Calculated properties

At the r²SCAN level, Zn2GeO4 (space group P4122) shows an effective longitudinal optical phonon frequency of 73 meV.
According to r2SCAN+U, Mn₃Fe₉O₁₆ (space group Pm, #6) has a formation energy from the elements of -1.76 eV atom⁻¹.
According to r²SCAN, Sr₂MgPt₂ (space group Immm, #71) has a formation energy from the elements of -0.83 eV atom⁻¹.
According to PBEsol+DMFT at 600 K, paramagnetic, Ca₂Ni₂O₅ (space group Pbam, #55) has a largest equal-time local moment ⟨m_z²⟩^(1/2) from dynamical mean-field theory (DMFT) of 1.39 μB, a largest dynamically screened local magnetic moment along a single axis in the paramagnetic phase (DMFT) of 0.81 μB and a calculated paramagnetic-phase band gap from dynamical mean-field theory of 0.0 eV.